Simulation summary

Within r²SCAN, tetragonal TiZnGa2 [P4/mmm, #123] is found to have an unscreened free-carrier plasma energy ħω_p of 5.33 eV, a minimum unscreened plasma energy over polarizations of 5.22 eV, a lowest plasmon energy of 15.28 eV, an α_s (opaque sample) of 47 %, a daylight transmittance of a 10 nm film of 17 % and a width of the photon-energy range with hyperbolic dispersion of 0.00 eV.
monoclinic MnGaCl5 [C2/c, #15] was studied in r2SCAN+U+rVV10, where its E_hull equals 49 meV/atom and its density equals 2.76 g cm⁻³.
CdZn3SeS3 [Amm2] was studied in evGW0@PBEsol, where its calculated E_g equals 2.20 eV.
Within r2SCAN+U, triclinic K2CuPu3O12 [P-1, #2] is found to have an unsigned on-site spin magnetic moment (Cu, w/ SOC) of 0.55 μB and a total spin mag. moment incl. SO coupling of 4.77 μB per formula unit.
Within r2SCAN+U shifted to the HSE06 gap, monoclinic NaFe2O3 [P21/m, #11] is found to have a static refractive index n(0) of 2.14, a high-frequency relative permittivity of 4.57, a refractive index at 589 nm of 2.29, a birefringence in the long-wavelength limit of 0.133, a birefringence (λ = 589 nm) of 0.218 and a threshold energy for direct absorption of 1 per micrometer of 2.56 eV.
C22H24N4O4Zn [P-1] was studied in r2SCAN+rVV10, where its main component V_zz of the EFG tensor at Zn equals -3.28 ×10²¹ V/m², its (V_xx − V_yy)/V_zz at the Zn site equals 0.56, its magnitude of the Zn quadrupole coupling constant equals 9.67 MHz and its highest Zn NQR frequency equals 2.75 MHz.
tetragonal Ce2O2IBr [P4mm, #99] was studied in r2SCAN+U, where its unsigned on-site spin magnetic moment (Ce, w/ SOC) equals 0.93 μB and its total spin mag. moment incl. SO coupling equals 1.98 μB per formula unit.
Within r2SCAN+U, monoclinic HgV4O10 [C2/m, #12] is found to have a Fermi-level density of states g(E_F) in the presence of SOC of 0.08 per eV per atom.
Hf2VMn3 [P63/mmc] was studied in r2SCAN+rVV10, where its calculated E_g equals 0.00 eV.
Within r²SCAN, tetragonal Zr4GeAs [P4/mcc, #124] is found to have an electronic density of states at the Fermi level N(E_F) of 0.33 per eV per atom.
Within r²SCAN, orthorhombic Mg2ZnSi [Amm2, #38] is found to have a Drude plasma energy ħΩ_p of 5.83 eV, a v_F,rms of 9.86 ×10⁵ m/s, a figure of merit ρ_0λ of 14.8 ×10⁻¹⁶ Ω m², an ω_p,min of 4.91 eV, an ω_p,max of 6.55 eV and a ρ_0λ along the best axis of 11.9 ×10⁻¹⁶ Ω m².
tetragonal La2Ni3RuSb4 [P-4m2, #115] was studied in r²SCAN, where its NN Ni–Sb separation equals 2.53 Å, its NN Ru–Sb separation equals 2.63 Å and its NN La–Ni separation equals 3.36 Å.
Within r²SCAN, hexagonal V3SiC2 [P63/mmc, #194] is found to have a Drude plasma energy ħΩ_p of 4.22 eV, a v_F,rms of 3.33 ×10⁵ m/s, a figure of merit ρ_0λ of 10.4 ×10⁻¹⁶ Ω m², an ω_p,min of 2.72 eV, an ω_p,max of 4.80 eV and a ρ_0λ along the best axis of 8.44 ×10⁻¹⁶ Ω m².
Within HSE06 + spin-orbit coupling, hole carriers in cubic Ca6Si2O [Fm-3m, #225] is found to have an absolute Seebeck coefficient S(T = 900 K) at doping level N = 1e+18 cm⁻³ of -276 μV K⁻¹, an absolute Seebeck coefficient S(T = 900 K) at doping level N = 1e+19 cm⁻³ of 305 μV K⁻¹, an absolute Seebeck coefficient S(T = 900 K) at doping level N = 1e+20 cm⁻³ of 393 μV K⁻¹ and an absolute Seebeck coefficient S(T = 900 K) at doping level N = 1e+21 cm⁻³ of 204 μV K⁻¹.
hexagonal Sr6GaN5 [P63/mcm, #193] was studied in r²SCAN, where its per-axis u_rms of N at T = 0 K equals 6.5 pm, its per-axis u_rms of N at T = 300 K equals 10.4 pm, its per-axis u_rms of Ga at T = 0 K equals 3.9 pm, its per-axis u_rms of Ga at T = 300 K equals 7.8 pm, its per-axis u_rms of Sr at T = 0 K equals 4.2 pm and its per-axis u_rms of Sr at T = 300 K equals 9.5 pm.
tetragonal MnAu6Zn [I4mm, #107] was studied in r²SCAN, where its mean atomic volume equals 16.8 A^3/atom.
Cu vacancy in stannite Cu2ZnSiTe4 [I-42m] (in the growth that favours it most) was studied in r2SCAN+rVV10 with HSE06 band edges, where its ΔH_f (E_F = E_VBM + E_g/2) equals -0.07 eV.
rhombohedral sodium lanthanum disulfide [R-3m, #166] was studied in r2SCAN+rVV10, where its electron mass m* in the basal (ab) plane equals 0.68 m_e and its electron effective mass m_e* along the c direction equals 0.64 m_e.
Ni2RhAu [P4/mmm] was studied in r²SCAN, where its saturation magnetization equals 0.56 T and its degree of spin polarisation at the Fermi energy equals -54 %.
orthorhombic DyY3V4O16 [C222, #21] was studied in r²SCAN, where its E_hull equals 0.0 meV/atom and its density equals 4.63 g cm⁻³.
orthorhombic CaCe3P4 [Cmmm, #65] was studied in r²SCAN, where its ρλ product along the least favorable axis equals 128 ×10⁻¹⁶ Ω m² and its current spin polarization equals 57 %.
trigonal MnTiSb2 [P-3m1, #164] (120° spiral spin structure) was studied in HSE06, where its calculated E_g equals 0.00 eV.
monoclinic ordered Zn0.5Hg0.5O [C2/c, #15] ((001) biaxial strain, ε_∥ = -4.5%, ε_⊥ = 0) was studied in CHGNet 0.3.0 (machine-learned potential), where its strain energy equals 40.62 meV/atom and its mean in-plane stress σ_∥ (positive = tensile) equals -12.04 GPa.
Within r²SCAN, Sc2TiCu [P4/mmm] is found to have a mean atomic volume of 19.2 A^3/atom.
Within r²SCAN, tetragonal FeRhAu2 [P4mm, #99] is found to have a total magnetic moment per atom of 1.03 μB/atom.
Within r²SCAN, orthorhombic Ta2Nb3B6 [Cmmm, #65] is found to have an unscreened free-carrier plasma energy ħω_p of 5.11 eV, a minimum unscreened plasma energy over polarizations of 4.86 eV, a lowest plasmon energy of 23.36 eV, a plasmonic figure of merit −ε′/ε″ at 633 nm of 0.04, an α_s (opaque sample) of 41 % and a daylight transmittance of a 10 nm film of 24 %.
orthorhombic barium tetraborate [Pnma, #62] was studied in r²SCAN, where its pressure coefficient of the band gap dE_g/dP equals 28.0 meV/GPa, its calculated dE_g/d ln V equals -4.87 eV, its calculated direct-gap volume deformation potential a_V equals -5.02 eV and its inverse volume compressibility equals 174 GPa.
Within r2SCAN+rVV10, InAsTe [Pnma] is found to have a density of 5.81 g cm⁻³, a decomposition energy (negative if stable) of 69 meV/atom and an atomisation energy per atom of 2.98 eV/atom. Measurements on InAsTe (cubic) find a density of 6.1 g/cm³ (calculated from lattice parameter, X-ray diffraction).
Within r2SCAN+rVV10, BaIn2Se4 [I422] (at 600 K) is found to have a median mean free path Λ of thermal energy carriers of 11 nm, a median velocity of the phonons responsible for heat conduction of 1.7 km/s and a median τ of heat-carrying phonons of 6.4 ps.
Within HSE06, Li3RhH6 [Pnma] is found to have a high-frequency relative permittivity of 3.86, a refr. index of 1.97, a linear birefringence of 0.092, a normal-incidence reflectivity from ε_∞ of 0.106 and an electronic contribution to the polarizability of 9.84 Å³ per formula unit.
tetragonal RbNaMgSb [P4/nmm, #129] was studied in r2SCAN, for the best-conducting or the mean polarisation, where its energy of the lowest-lying plasmon mode for the most conducting or the mean polarization equals 1.15 eV.
trigonal GeSiC [P3m1, #156] (at a pressure of 6 GPa) was studied in r²SCAN (remark: without LO-TO splitting), where its maximum zone-center phonon frequency (no LO-TO splitting) equals 769 cm⁻¹.